When La_Al–C_Al in α-alumina is calculated with HSE06 (remark: C_Al–La_Al(-3) has rearranged away from the named sites), the transition level ε(2-/3-) measured from the VBM is 6.33 eV and the transition level ε(2-/3-) measured down from the CBM is 1.78 eV.

We ran PBE0 on Va_O–Li_Zn in IGZO [No. 10] (alloy with ordered site occupancy) and found that its transition level ε(+/-) measured from the VBM is 3.25 eV.

We ran r²SCAN+rVV10 with HSE06 band edges on Va_S in TiBa3S5 [No. 140] (crystallographic site 4c, frac. coords. [0, 0, 0]) (remark: further charges may be stable) and found that its transition level ε(2+/+) measured from the VBM is 1.92 eV, its transition level ε(2+/+) measured down from the CBM is 0.29 eV, its transition level ε(+/0) measured from the VBM is 2.17 eV and its transition level ε(+/0) measured down from the CBM is 0.04 eV.

When F_S in Ag5LaBa2S6 [No. 12] (atomic position 4i: 0.41, 0, 0.26) is calculated with HSE06, the transition level ε(+/-) measured from the VBM is 1.65 eV and the transition level ε(+/-) measured down from the CBM is 0.61 eV.

We ran r²SCAN+rVV10 with HSE06 band edges on Mg_Ga in AlGa7Sb8 [No. 216] (24g site at (0.0, 0.25, 0.25)) and found that its transition level ε(0/-) measured from the VBM is 0.02 eV and its transition level ε(0/-) measured down from the CBM is 0.91 eV.

We ran r²SCAN with HSE06 band edges on substitutional dysprosium on the tin site in ordered AgSn$_{0.5}$Ge$_{0.5}$S$_2$ [Pmn2$_1$] (remark: further charges may be stable; 4f levels left out) and found that its transition level ε(+/-) measured from the VBM is 1.36 eV and its transition level ε(+/-) measured down from the CBM is 0.83 eV.

We ran DD-RSH-CAM on Ta_Al in titanite-type TaAlCaO5 (remark: further charges may be stable) and found that its transition level ε(2+/0) measured from the VBM is 5.62 eV and its transition level ε(2+/0) measured down from the CBM is 1.65 eV.

We ran HSE06 on Li on Mg's site in MgGa2GeN4 [I-42m] (remark: further charges may be stable) and found that its transition level ε(0/-) measured from the VBM is 0.72 eV and its transition level ε(0/-) measured down from the CBM is 2.71 eV.